formula, symmetry, method, result
RbPbTmCl6, P312, r2SCAN+rVV10, volume of the unit cell 299.3 Å³; number of atoms in the cell 9
Rh3Ir, No. 221, optB86b-vdW, volume of the unit cell (4 atoms) 55.59 Å³
CuAl2-type AgIn2, -, PET-OMAD-S (machine-learned potential), unit cell volume (Z = 4) 261.0 Å³
Y2CoMnO6, No. 187, PBE, unit cell volume 124.7 Å³; number of formula units Z 1
Nb3Mn5Co3Zn, No. 156, PET-OMat-S (machine-learned potential), volume of the conventional unit cell (12 atoms) 153.5 Å³; volume per atom 12.79 Å³
ordered Sb2S0.5Se2.5, No. 12, PBEsol, unit cell volume 548.1 Å³; number of atoms in the cell 20
C6H6ONBr, No. 4, r2SCAN+rVV10, unit cell volume 309.6 Å³; number of formula units Z 2; volume per atom 10.32 Å³
Na3Te2I, No. 194, r2SCAN+rVV10, unit cell volume (Z = 2) 388.3 Å³
Ti2WN3, No. 164, PBEsol, unit cell volume (6 atoms) 57.00 Å³
HfZr2SiO8, No. 38, PBE, cell volume 266.5 Å³; number of formula units Z 2
Cd4S2TeSe, No. 6, PBEsol, unit cell volume 222.1 Å³; number of formula units Z 1
Sn2PbS2Se, Cmcm, r2SCAN+rVV10, cell volume (24 atoms) 617.5 Å³
MgHg12, No. 204, r2SCAN, volume of the conventional unit cell (26 atoms) 648.7 Å³
LaH2, Pnma, PBE, cell volume 166.3 Å³; number of formula units Z 4; volume per atom 13.86 Å³
Tm2CdO2Cl4, No. 164, r2SCAN+D4, volume of the unit cell (Z = 1) 184.9 Å³
LaZnGa2Al4, P4/mmm, r2SCAN, unit cell volume 154.3 Å³; number of formula units Z 1